Calculated properties

We ran r2SCAN on ordered In0.75Ga0.25Se in #156 and found that its volume of the conventional unit cell is 235.9 Å³, its number of atoms in the cell is 8 and its volume per atom is 29.49 Å³.
When Al3C2GaO2 in #42 is calculated with AM05, the conventional cell volume (32 atoms) is 366.4 Å³.